Calculated properties

## Ba1 Ca1 Pb4 (Pnma), biaxially strained by +3% in the (010) plane
r²SCAN results
distance from calcium to the furthest atom in its first coordination sphere: 3.913 Å
strain component in the direction normal to (010): -2.222 %

## wurtzite BeO, F_O-F_O complex
HSE results
(+2/0) charge transition level above the VBM: 6.73 eV
(+2/0) charge transition level below the CBM: 2.85 eV
(0/-2) charge transition level above the VBM: 8.22 eV
(0/-2) charge transition level below the CBM: 1.35 eV

## Fm-3m Al(100) on Fm-3m CaSe(100)
r2SCAN+rVV10 with HSE06 band edges results
remark: this method failed a lab check: a barrier's change between two metals on one substrate
E_c − E_F at the interface: 1.14 eV
E_F − E_v at the interface: 1.71 eV

## Ag1 Ba1 Sb1 (P-6m2)
r2SCAN+rVV10 shifted to the HSE06 gap results
computed energy difference ΔE (absorption onset minus band gap): 1.06 eV
photon energy hν at the 10 per micron onset of direct absorption: 1.93 eV
α_dir(589 nm): 17 per μm
ideal solar conversion efficiency of a 0.5 micron thick PV cell without phonon-assisted absorption: 3.2 %

## IrAl2 (Pnma)
r²SCAN results
R(450 nm): 39 %
R(550 nm): 43 %
R(633 nm): 44 %
R(650 nm): 43 %

## Sr2Zn4In3Sn (P-4m2)
r²SCAN results
bandwidth of hyperbolic dispersion: 0.00 eV
avg. Im ε_inter for λ from 800 to 2500 nm: 23

## C3 Ge5 (R3m)
r²SCAN results
lowest zone-center optical phonon frequency (negative if imaginary): 53.00 cm^-1

## Mn3Sn (Fm-3m)
r²SCAN results
Re(ε) at 633 nm: 2.9
dielectric loss factor ε″ at 633 nm wavelength: 13

## Al4 Ba7 Ge9 (Fmm2)
r²SCAN results
shear modulus G: 29 GPa
Young's modulus E: 71 GPa

## Co1 O7 P2 Sr1 (P21/c), temperature: 600 K
r2SCAN+U results
lattice thermal conductivity along the a axis: 1.6 W m⁻¹ K⁻¹
κ_L along b: 1.6 W m⁻¹ K⁻¹
c-axis phonon thermal conductivity k_ph: 1.4 W m⁻¹ K⁻¹

## Sb2 Se1 (C2/m)
r2SCAN+rVV10 results
ΔH_f: -0.1 eV per atom

## Au2 Ti3 V3 (R32)
r²SCAN results
shear modulus G: 85.8 GPa
Young's modulus E: 215 GPa
transverse contraction ratio: 0.25
ρ_calc: 9.19 g cm⁻³
K: 146 GPa
A_U: 0.12

## Ge1 Mn2 (P63/mmc), biaxially strained by +1% in the (0001) plane, cell otherwise fixed
r2SCAN+SOC results
density of states within about 0.2 eV of the Fermi energy: 0.562 states/eV per atom
largest local magnetic moment (spin contribution): 3.455 μ_B
magnitude of the largest atomic orbital magnetic moment: 0.014 μ_B

## chalcopyrite AgAlTe2
phonons at Γ and the response to a field (r2SCAN) results
static relative permittivity supplied to AMSET: 9.5
effective energy of the polar optical phonons: 27 meV

## Be1 In4 Te9 Zn2 (C2)
HSE results
computed smallest valence-to-conduction band separation at the same k-point: 1.70 eV

## Br8 Cs3 Mn2 Tl1 (P-3m1)
r2SCAN+U+rVV10 results
computed band gap: 3.9 eV